Calculated properties

| Crystal | System | Functional | Remark | Result |
|---|---|---|---|---|
| m-hafnium oxide | pair made of an In-for-Hf substitution and an Al-for-Hf substitution | DFT-HSE06 | the host may rearrange around Al_Hf–In_Hf(0) | binding energy (positive if they attract) (Al_Hf(0) + In_Hf(0) → Al_Hf–In_Hf(0)) 1.75 eV |
| sapphire (alumina) | pair made of a Ge-for-Al substitution and a C-for-Al substitution | DFT-HSE06 | C_Al–Ge_Al(-6) has rearranged away from the named sites; some electrons of C_Al–Ge_Al(-6) may be the host's own; C_Al–Ge_Al(-6) may not be converged; the host may rearrange around C_Al(-3); some electrons of Ge_Al(-3) may be the host's own | binding energy (positive if they attract) (Fermi level at the conduction band's bottom) 1.72 eV |